With r2SCAN, we obtain for a (100)-oriented surface of Pd4Au5 (I4/mmm, tetragonal) a work function φ of 5.15 eV.
With r2SCAN, we obtain for a (110)-oriented surface of eta-carbide-type Ti4Ir2O (top layer Ti2Ir, then TiO) a work function φ of 3.84 eV.
With r2SCAN, we obtain for the (010) surface of MgNb3O8 (Cm) (ending in half a plane of MgNb3O8 over MgNb3O8) a work function φ of 3.77 eV.
With HISS, we obtain for the (110) surface of NbPdGa (I4mm) (6.1 Å film) a work function φ of 4.35 eV.
Calculations on a (001)-oriented surface of Co8In (I4/mmm, tetragonal) (3.6 Å film) with PBEsol yield a work function φ of 4.54 eV.
Calculations on a (110)-oriented surface of Ti2NbSn (Cmcm, orthorhombic) with r2SCAN yield a work function φ of 4.20 eV.
Calculations on a (10-10)-oriented surface of MgCr6P4 (P-6m2, hexagonal) (top layer Cr, then 2 P) with r2SCAN yield a work function φ of 4.48 eV.
Calculations on a (110)-oriented surface of IrTe3 (Im-3, cubic) with r2SCAN+rVV10 yield a work function φ of 4.41 eV.
Calculations on a (110)-oriented surface of Sc2Co5B4 (Pbam, orthorhombic) with r2SCAN yield a work function φ of 4.06 eV.
Calculations on a (110)-oriented surface of Y2CuTe (Cmcm, orthorhombic) (7.9 Å film) with r2SCAN yield a work function φ of 2.96 eV.
With r2SCAN, we obtain for a (010)-oriented surface of Ir4ZnB3 (Pmmm, orthorhombic) (top layer half a layer of Ir2B, then Ir2ZnB2) a work function φ of 4.86 eV.
With r2SCAN, we obtain for the (10-1) surface of YP5 (P21/m) (ending in 2 P over YP2) a work function φ of 4.98 eV.
With r2SCAN, we obtain for a (110)-oriented surface of TiSb2 (I4/mcm, tetragonal) (top layer Sb, then 2 Ti) a work function φ of 4.61 eV.
Calculations on the (100) surface of RbCuCl3 (I4/mmm) (10.2 Å film) with PBEsol (remark: doubtful: the k-mesh, or the interpolation on it, may be too coarse) yield a work function φ of 6.12 eV.
With r2SCAN, we obtain for the (103) surface of ThCr2Si2-type BaRu2As2 (I4/mmm) (ending in Ru over As) a work function φ of 3.71 eV.
With r2SCAN, we obtain for a (10-1)-oriented surface of Sc3TaN4 (P2/c, monoclinic) a work function φ of 2.25 eV.
With r2SCAN, we obtain for a (10-14)-oriented surface of YNiP (P63/mmc, hexagonal) (top layer NiP, then 2 Y) a work function φ of 3.56 eV.
Calculations on the (110) surface of HfMoSi4 (P4/mmm) (9.1 Å film) with PBEsol yield a work function φ of 4.24 eV.
With r2SCAN, we obtain for the (100) surface of Ba4AgZn3 (Pmm2) (ending in Ba2Zn2 over Ba2AgZn) a work function φ of 2.68 eV.
With HSE06, we obtain for a (001)-oriented surface of V2CuGa (P21/m, monoclinic) (8.3 Å film) a work function φ of 5.21 eV.
With r2SCAN, we obtain for a (10-10)-oriented surface of Ba7Al13 (P-3m1, trigonal) (top layer Ba (out of Ba3Al), then 2 Al) a work function φ of 2.52 eV.